Computed values

PBEsol + spin-orbit coupling run on Hf2RhAu3 in P4mm finished: phonon energy at which the cumulative resistivity at 77 K reaches 50% of its total = 7.7 meV
PBEsol + spin-orbit coupling run on Zr₅CuBi₃ in P6₃/mcm, #193 finished: phonon energy at which the cumulative resistivity at 77 K reaches 50% of its total = 10 meV
DFT (r2SCAN) run on NaCl-type indium(II) telluride finished: phonon energy at which the cumulative resistivity at 77 K reaches 50% of its total = 8.6 meV
DFT (r2SCAN) run on LiSmCu₂P₂ in P3̄m1, #164 finished: phonon energy at which the cumulative resistivity at 77 K reaches 50% of its total = 13 meV
DFT (r2SCAN) run on Cu3Au-type PtCu₃ finished: phonon energy at which the cumulative resistivity at 77 K reaches 50% of its total = 14 meV
DFT (r2SCAN) run on CoPdP in P4/nmm, #129 finished: phonon energy at which the cumulative resistivity at 77 K reaches 50% of its total = 13 meV
DFT (r2SCAN) run on YZn₃ in Pnma, #62 finished: phonon energy at which the cumulative resistivity at 77 K reaches 50% of its total = 12 meV
DFT (r2SCAN) run on Ti3Se2 in I4/mmm finished: phonon energy at which the cumulative resistivity at 77 K reaches 50% of its total = 17 meV